Simulation summary

## YbNi4B (P6/mmm)
DFT (r2SCAN) results
worst-axis resistivity scaling figure of merit ρ_0 × λ: 24.9 ×10⁻¹⁶ Ω m²

## orthorhombic Hf3C2N (Immm, #71)
DFT (r2SCAN) results
worst-axis resistivity scaling figure of merit ρ_0 × λ: 14.9 ×10⁻¹⁶ Ω m²

## hexagonal Au2Ba2AsP (P-6m2, #187)
r2SCAN+rVV10 results
worst-axis resistivity scaling figure of merit ρ_0 × λ: 723 ×10⁻¹⁶ Ω m²

## tetragonal Zn2Pd9V (P4/mmm, #123)
DFT (r2SCAN) results
worst-axis resistivity scaling figure of merit ρ_0 × λ: 30.0 ×10⁻¹⁶ Ω m²